First-principles data

Fe$_{3}$Pt$_{2}$Ni [C2/m, no. 12], at 9 GPa by GGA-PBEsol -> density of states within about 0.2 eV of the Fermi level 0.715 states/eV per atom, spin polarisation near the Fermi level -39.47 %, largest spin moment on one atom 2.752 μB
Hf$_{2}$TiSe$_{3}$Te$_{3}$ [P3m1, no. 156] by r²SCAN+rVV10 -> density of states within about 0.2 eV of the Fermi level 0.223 states/eV per atom
MgFeF$_{6}$ [R$\bar{3}$, no. 148] by PBEsol+U -> density of states within about 0.2 eV of the Fermi level 0.630 states/eV per atom, spin polarisation near the Fermi level 100 %, largest spin moment on one atom 3.823 μB
Cr5Re2 [I4/mmm] by revTPSS -> density of states within about 0.2 eV of the Fermi level 0.926 states/eV per atom
Y$_{2}$Ni$_{4}$AlSi$_{3}$ [P$\bar{4}$m2, no. 115], (001) in-plane biaxial strain of +1.6% by HSE (remark: doubtful) -> density of states within about 0.2 eV of the Fermi level 0.388 states/eV per atom
YRh2Sn [I4/mmm] by HSE -> density of states within about 0.2 eV of the Fermi level 0.256 states/eV per atom, mean Fermi velocity 7.922 10⁵ m/s, shear modulus (Hill average) 64.08 GPa, Young's modulus (Hill average) 168.4 GPa, elastic constant C11 214.2 GPa, elastic constant C12 115.2 GPa
In$_{2}$GaAs$_{2}$Sb [P$\bar{3}$m1, no. 164], under +3.38% shear between [0001] and [1$\bar{1}$00] by GGA-PBEsol -> density of states within about 0.2 eV of the Fermi level 0.470 states/eV per atom, energy relative to the unstrained cell 2.759 meV/atom, shear stress 1.248 GPa
Pt$_{2}$Al [Fm$\bar{3}$m, no. 225] by optB88-vdW -> density of states within about 0.2 eV of the Fermi level 0.314 states/eV per atom, mean Fermi velocity 9.600 10⁵ m/s